{"formula": "YNiPuO6", "sg": "P-31c", "xc": "r²SCAN+U", "Y 4d orbital occupancy per atom": 1.0, "centre of gravity of the occupied Y 4d states with respect to the top of the valence band [eV]": -2.98, "Ni 3d orbital occupancy per atom": 8.2, "centre of gravity of the occupied Ni 3d states with respect to the top of the valence band [eV]": -2.54, "Pu 6d orbital occupancy per atom": 1.6, "centre of gravity of the occupied Pu 6d states with respect to the top of the valence band [eV]": -3.97}
{"formula": "C4H6N4O4", "sg": "P-1", "xc": "r²SCAN+rVV10", "N 2p orbital occupancy per atom": 3.2, "centre of gravity of the occupied N 2p states with respect to the top of the valence band [eV]": -6.28}
{"formula": "Cu4Ge2Sc3Si2", "sg": "Immm", "xc": "r2SCAN meta-GGA", "Sc 3d orbital occupancy per atom": 2.0, "barycentre of the filled part of the Sc 3d band referenced to the Fermi energy [eV]": -2.29, "Cu 3d orbital occupancy per atom": 9.7, "barycentre of the filled part of the Cu 3d band referenced to the Fermi energy [eV]": -3.81, "Ge 4s orbital occupancy per atom": 1.4, "barycentre of the filled part of the Ge 4s band referenced to the Fermi energy [eV]": -9.16}
{"formula": "FeHfRhSc", "sg": "P4mm", "xc": "r2SCAN meta-GGA", "Sc 3d orbital occupancy per atom": 1.8, "barycentre of the filled part of the Sc 3d band referenced to the Fermi energy [eV]": -2.11, "Hf 5d orbital occupancy per atom": 3.0, "barycentre of the filled part of the Hf 5d band referenced to the Fermi energy [eV]": -2.67, "Fe 3d orbital occupancy per atom": 7.0, "barycentre of the filled part of the Fe 3d band referenced to the Fermi energy [eV]": -1.48}
{"formula": "K4Np3S8U", "sg": "R-3m", "xc": "r²SCAN+rVV10", "K 3p orbital occupancy per atom": 6.0, "barycentre of the filled part of the K 3p band referenced to the Fermi energy [eV]": -15.09, "U 6d orbital occupancy per atom": 2.0, "U 5f orbital occupancy per atom": 3.1, "barycentre of the filled part of the U 5f band referenced to the Fermi energy [eV]": -0.48, "Np 6d orbital occupancy per atom": 1.9}
{"formula": "Na5MoO4N", "sg": "Cmcm", "xc": "r2SCAN meta-GGA", "Mo 4d orbital occupancy per atom": 3.6, "centre of gravity of the occupied Mo 4d states with respect to the top of the valence band [eV]": -3.45, "O 2p orbital occupancy per atom": 5.1, "centre of gravity of the occupied O 2p states with respect to the top of the valence band [eV]": -1.69, "N 2p orbital occupancy per atom": 4.1, "centre of gravity of the occupied N 2p states with respect to the top of the valence band [eV]": -1.24}
{"formula": "RhYZn3", "sg": "P21/m", "xc": "r2SCAN meta-GGA", "Y 4d orbital occupancy per atom": 2.5, "barycentre of the filled part of the Y 4d band referenced to the Fermi energy [eV]": -2.41, "Rh 4d orbital occupancy per atom": 8.7, "barycentre of the filled part of the Rh 4d band referenced to the Fermi energy [eV]": -2.21, "Zn 3d orbital occupancy per atom": 10, "barycentre of the filled part of the Zn 3d band referenced to the Fermi energy [eV]": -7.41}
{"formula": "C3Ge3Mo2Sc4", "sg": "C2/c", "xc": "r2SCAN meta-GGA", "Ge 4p orbital occupancy per atom": 2.9, "barycentre of the filled part of the Ge 4p band referenced to the Fermi energy [eV]": -3.13, "C 2p orbital occupancy per atom": 3.3, "barycentre of the filled part of the C 2p band referenced to the Fermi energy [eV]": -3.57}
{"formula": "ordered Sr3Sb0.5P1.5", "sg": "P21/m", "xc": "r²SCAN+rVV10", "Sb 5s orbital occupancy per atom": 1.8, "centre of gravity of the occupied Sb 5s states with respect to the top of the valence band [eV]": -8.00, "Sb 5p orbital occupancy per atom": 5.0, "centre of gravity of the occupied Sb 5p states with respect to the top of the valence band [eV]": -1.11, "P 3p orbital occupancy per atom": 4.9, "centre of gravity of the occupied P 3p states with respect to the top of the valence band [eV]": -1.35}
{"formula": "O8SnW2", "sg": "P2/c", "xc": "r2SCAN meta-GGA", "O 2p orbital occupancy per atom": 4.8, "centre of gravity of the occupied O 2p states with respect to the top of the valence band [eV]": -2.31}
{"formula": "AcGa", "sg": "Cmcm", "xc": "r2SCAN meta-GGA", "Ac 6d orbital occupancy per atom": 2.1, "barycentre of the filled part of the Ac 6d band referenced to the Fermi energy [eV]": -1.80, "Ac 5f orbital occupancy per atom": 0.3, "barycentre of the filled part of the Ac 5f band referenced to the Fermi energy [eV]": -1.99, "Ga 4s orbital occupancy per atom": 1.1, "barycentre of the filled part of the Ga 4s band referenced to the Fermi energy [eV]": -5.97}
{"formula": "CoPt9Cu2", "sg": "P4/mmm", "xc": "r2SCAN meta-GGA", "Co 3d orbital occupancy per atom": 7.5, "barycentre of the filled part of the Co 3d band referenced to the Fermi energy [eV]": -2.92, "Pt 5d orbital occupancy per atom": 9.0, "barycentre of the filled part of the Pt 5d band referenced to the Fermi energy [eV]": -3.52, "Cu 3d orbital occupancy per atom": 9.7, "barycentre of the filled part of the Cu 3d band referenced to the Fermi energy [eV]": -2.32}